First-principles data

PET-OMat-S (machine-learned potential) predicts that ordered Ba0.5Sr1.5Zn in P4mm, no. 99 has a volume of the unit cell (6 atoms) of 235.1 Å³ and a volume per atom of 39.19 Å³. MACE-MPA-0 (machine-learned potential) predicts that GaAlZnCu4Mn in P4/mmm, no. 123 has a volume of the unit cell (Z = 1) of 105.5 Å³. SevenNet-l3i5 (machine-learned potential) predicts that Pb2SSe in I41/amd has a volume of the conventional unit cell (16 atoms) of 457.2 Å³. DFT-LDA predicts that SnGe8C in R3m has a cell volume (hexagonal axes, 30 atoms) of 644.7 Å³. DFT-LDA gives Ni5Pt in P-6m2, no. 187 a volume of the conventional unit cell (Z = 1) of 67.12 Å³. MACE-MPA-0 (machine-learned potential) gives Al2Ba2O5 in Immm, no. 71 a conventional cell volume of 419.3 Å³ and a number of atoms in the cell of 18. r2SCAN meta-GGA gives layered perovskite TiLaLiO4 a unit cell volume of 171.6 Å³ and a number of formula units Z of 2. DFT (PBEsol) gives AlGa6P2As5 in R3m, no. 160 a conventional cell volume (hexagonal axes, 42 atoms) of 922.1 Å³ and a volume per atom of 21.95 Å³. r2SCAN meta-GGA gives Zr2BS in R-3m a cell volume V (hexagonal axes) of 197.8 Å³ and a number of atoms in the cell of 12. GFN1-xTB (tight binding) predicts that AlIn3As3N in R3m, no. 160 has a cell volume (hexagonal axes, 24 atoms) of 537.4 Å³ and a volume per atom of 22.39 Å³. DFT-LDA gives PbHgTe2 in P-4m2, no. 115 a unit cell volume of 156.1 Å³, a number of atoms in the cell of 4 and a volume per atom of 39.02 Å³. DFT (PBEsol) gives CuFeB8 in C2/m, no. 12 a cell volume V of 154.1 Å³ and a number of formula units Z of 2. rVV10 gives BiSbTe2Cl2 in Pm a volume of the conventional unit cell of 195.7 Å³ and a number of formula units Z of 1. rigid-ion Morse (force field) gives scandium sesquioxide (Sc2O3) in C2/m, no. 12 a volume of the conventional unit cell (Z = 4) of 243.7 Å³. DFT-LDA gives MgBe2P2 in P-3m1 a unit cell volume of 68.40 Å³ and a number of atoms in the cell of 5. DFT (PBEsol) gives In2BAlN4 in Pm, no. 6 a unit-cell volume (Z = 1) of 93.15 Å³. PET-OMat-S (machine-learned potential) gives Ge5Si3 in P-4m2, no. 115 a volume of the unit cell of 179.5 Å³ and a number of formula units Z of 1. HSE06 hybrid DFT gives Be3CdTe4 in I-42m, no. 121 a conventional cell volume of 402.2 Å³ and a number of formula units Z of 2. DFT (PBEsol) predicts that infinite-layer nickelate NiGdO2 has a unit cell volume (4 atoms) of 46.02 Å³. PET-MAD-S 1.6+D3(BJ) (machine-learned potential) predicts that lithium calcium aluminium fluoride (LiCaAlF6) in P-31m, no. 162 has a cell volume V of 209.9 Å³, a number of atoms in the cell of 18 and a volume per atom of 11.66 Å³. MACE-MPA-0 (machine-learned potential) predicts that monoclinic lithium zirconium oxide in C2/c, no. 15 has a unit cell volume of 251.5 Å³ and a number of formula units Z of 4. BEEF-vdW predicts that Pb2Mg2SSe3 in P4mm has a cell volume V of 206.2 Å³ and a number of atoms in the cell of 8. r2SCAN meta-GGA gives Cs2LiInCl6 in P-3m1 a unit-cell volume (10 atoms) of 290.7 Å³. r2SCAN meta-GGA predicts that TiZr2Ba2O8 in Cm, no. 8 has a unit-cell volume (Z = 2) of 363.0 Å³.